## lanthanum rhodium bromide La2RhBr2 in P-3m1
r2SCAN+D4 results
volume of the unit cell: 157.1 Å³
number of atoms in the cell: 5
volume per atom: 31.41 Å³

## SiBi4Se7 in P-3m1
LDA results
volume of the unit cell: 308.1 Å³
number of atoms in the cell: 12

## LuTiSeO6 in P312
SevenNet-l3i5 (machine-learned potential) results
unit-cell volume: 107.4 Å³
number of formula units Z: 1

## PtIrGeSi3 in Cm
SOGGA results
unit cell volume: 190.3 Å³
number of atoms in the cell: 12
volume per atom: 15.86 Å³

## Fe3GaGeTe3 in R3m
r2SCAN results
unit-cell volume (hexagonal axes, Z = 6): 1108 Å³

## Hf2MnNi2 in Immm
PBEsol results
conventional cell volume: 149.4 Å³
number of atoms in the cell: 10

## HfZr7C4O in R3m
LDA results
unit-cell volume (hexagonal axes): 583.4 Å³
number of formula units Z: 3

## yttrium aluminum indium nitride Y2AlInN4 in R3m
MACE-MPA-0+D3(BJ) (machine-learned potential) results
unit-cell volume (hexagonal axes): 299.9 Å³
number of atoms in the cell: 24

## Sc2Mn3Co intermetallic in Cmcm
r2SCAN results
conventional cell volume: 375.8 Å³
number of formula units Z: 4
volume per atom: 15.66 Å³

## CaAg2O2 in I41/amd
PBEsol results
unit cell volume (20 atoms): 301.8 Å³

## (SBr3)(SO3Cl) in P-1
PBE+D3 results
unit-cell volume (18 atoms): 455.6 Å³

## yttrium magnesium vanadium oxide Y2MgVO6 in C2/m
r2SCAN+U results
volume of the conventional unit cell (20 atoms): 223.4 Å³

## Co4Pd3Ni2 in C2/m
EAM (force field) results
volume of the conventional unit cell (Z = 2): 225.2 Å³
volume per atom: 12.51 Å³

## gallium phosphide GaP in I4mm
mBEEF results
unit cell volume: 71.65 Å³
number of formula units Z: 2

## γ-FeO(OH) in Cmc21
r2SCAN results
cell volume V (16 atoms): 147.8 Å³

## La4GeAsSe2 in P2/m
PBEsol results
conventional cell volume (8 atoms): 226.6 Å³

## sodium zinc phosphide NaZnP in P4/nmm
PET-OMat-S (machine-learned potential) results
unit cell volume: 114.6 Å³
number of formula units Z: 2

## barium nickel oxide BaNiO3 in P63mc
PBEsol results
unit cell volume (Z = 2): 129.3 Å³

## CdHgTe2 in P-6m2
LDA results
remark: doubtful: it relaxed to a cell whose proportions differ from the given one's by over 8%
unit cell volume: 130.2 Å³
number of formula units Z: 1

## ordered Sn0.125Si0.875 in P-4m2
LAK results
conventional cell volume (8 atoms): 177.2 Å³

## SnGeS4 in Cmmm
r2SCAN results
cell volume: 260.1 Å³
number of formula units Z: 2

## rubidium potassium lead sulfide RbKPb2S3 in Cm
BEEF-vdW results
conventional cell volume (Z = 2): 493.5 Å³

## C7H3F2Sb in P21/m
r2SCAN+D4 results
cell volume (Z = 2): 333.6 Å³

## Al3InP2AsSb in Pm
PET-OMat-S+D3(BJ) (machine-learned potential) results
volume of the unit cell: 193.6 Å³
number of formula units Z: 1
volume per atom: 24.20 Å³

## Mg2Si2PAs3 in C2
LDA results
conventional cell volume: 356.0 Å³
number of formula units Z: 2

## Zr4TiC2Se in P-6m2
r2SCAN results
unit cell volume: 136.5 Å³
number of atoms in the cell: 8

## Ti3Co3Si2Ge in P-6
MACE-MPA-0 (machine-learned potential) results
unit-cell volume: 119.1 Å³
number of formula units Z: 1

## Ti2ZnC in P63/mmc
r2SCAN results
unit cell volume (8 atoms): 109.5 Å³

## scandium tantalum boride ScTaB4 in Immm
r2SCAN+rVV10 results
cell volume: 111.8 Å³
number of formula units Z: 2

## rubidium neodymium tantalum oxide RbNdTa2O6 in P-1
r2SCAN results
unit cell volume: 1314 Å³
number of formula units Z: 8

## Y2InSbTe6 in Cm
r2SCAN+D3(BJ) results
unit cell volume: 677.4 Å³
number of atoms in the cell: 20
volume per atom: 33.87 Å³

## Pd5AuIn4 in Immm
MACE-MPA-0 (machine-learned potential) results
unit cell volume (Z = 2): 394.3 Å³